At the r²SCAN+rVV10 level, C12H17NO3 in P-1 shows a field gradient Vzz (N) of -15.0 ×10²¹ V/m², a field gradient's asymmetry (N) of 0.81, a quadrupole coupling size (N) of 7.41 MHz and a highest NQR line (N) of 7.05 MHz. According to r²SCAN, PtNi3Co4 in Pmma has a magnetisation of 1.33 T and a spin polarisation at Fermi level of -59 %. According to DD-RSH-CAM, Al2O3 in Cmc21 has a computed band gap of 8.93 eV. In the lab, Al2O3 (phase not stated) shows a band gap of 8.7 eV (approximate value). According to PET-MAD-S 1.6 (machine-learned potential), SnAl2HgBr4 in C2/m has a volume of 33.6 Å³/atom.